Hf4FeGa (P4/mcc, No. 124) by DFT-r2SCAN → formation energy -0.22 eV per atom
Sr2MgAlN3 (P212121, No. 19) by DFT-r2SCAN → formation energy -1.07 eV per atom
A-site-ordered perovskite YCu3Mn4O12 by r2SCAN+U → formation energy -1.86 eV per atom
Zn3CrN4 (Pmn21, No. 31) by DFT-r2SCAN → formation energy -0.27 eV per atom